DFT results

r2SCAN predicts that fluorine in an interstitial position complexed with substitutional germanium on the zirconium site in monoclinic ZrO2 in P21/c (remark: Ge_Zr–F_i can rearrange into a lower defect) has a trap level E_t − E_v (0/-) of 0.94 eV and a trap level E_t − E_v (-/3-) of 3.19 eV.

r2SCAN with HSE06 band edges predicts that N on Sb's site in TaRuSb in F-43m (remark: further charges may be stable) has a trap level E_t − E_v (-/2-) of 0.85 eV, a trap depth E_c − E_t (-/2-) of 0.44 eV, a trap level E_t − E_v (2-/3-) of 1.03 eV, a trap depth E_c − E_t (2-/3-) of 0.26 eV, a trap level E_t − E_v (3-/4-) of 1.16 eV and a trap depth E_c − E_t (3-/4-) of 0.14 eV.

r2SCAN with HSE06 band edges gives a substitutional chlorine dopant in Si-I a trap level E_t − E_v (2+/+) of 0.21 eV, a trap depth E_c − E_t (2+/+) of 0.93 eV, a trap level E_t − E_v (+/0) of 0.77 eV and a trap depth E_c − E_t (+/0) of 0.37 eV.

r2SCAN with HSE06 band edges gives substitutional phosphorus on the silicon site in RbBaScSi3O9 in P21/c (site 4e at 0.37 0.74 0.06) a trap level E_t − E_v (+/-) of 5.22 eV and a trap depth E_c − E_t (+/-) of 1.28 eV.